Calculated properties

Crystal	Symmetry	Case	Functional	RPA-corrected E$_{f}$(V$_{X}$) for the most electronegative element X [eV]
Ti$_{7}$TaC$_{8}$	Fm$\bar{3}$m	neutral point defect $\mathrm{v_{C}}$	r2SCAN with the RPA's correction	0.59